Simulation summary

When LiCr(CO3)2 in R-3 is calculated with Boltzmann equation in r²SCAN+U, the proportion of κ_lat due to intermode phonon tunnelling at 300 K (Boltzmann transport, r²SCAN+U) is 2.90 % and the mean relative phonon linewidth at 300 K (BTE, r2SCAN+U) is 2.30 %.